{"formula": "CuF4Li", "sg": "P21/c", "xc": "DFT (r2SCAN)", "C_V at 50 K [J/(mol K)]": 23.4, "C_V at 100 K [J/(mol K)]": 58.8, "C_V at 200 K [J/(mol K)]": 101.4, "C_V at 298 K [J/(mol K)]": 121.8, "C_V at 600 K [J/(mol K)]": 141.6, "C_V at 1000 K [J/(mol K)]": 146.4}
{"formula": "OsSbTe", "sg": "P21/c", "xc": "DFT (r2SCAN)", "lattice vibrational entropy at 50 K [J/(mol K)]": 8.4, "lattice vibrational entropy at 100 K [J/(mol K)]": 32.7, "lattice vibrational entropy at 200 K [J/(mol K)]": 73.8, "lattice vibrational entropy at 298 K [J/(mol K)]": 101.4, "lattice vibrational entropy at 600 K [J/(mol K)]": 152.1, "lattice vibrational entropy at 1000 K [J/(mol K)]": 190.2}
{"formula": "Al5TiW2", "sg": "P4/mmm", "xc": "PBEsol+DMFT", "Sommerfeld coefficient [mJ/(mol K²)]": 11.128}
{"formula": "CaZr2Ni9", "sg": "R-3m", "xc": "DFT (r2SCAN)", "distance to the convex hull [meV per atom]": 48, "cohesion energy [eV per atom]": 4.90, "DOS at E_F [per eV per atom]": 0.86, "γ_bare [mJ/(mol K²)]": 24.5, "density ρ [g/cm3]": 7.75}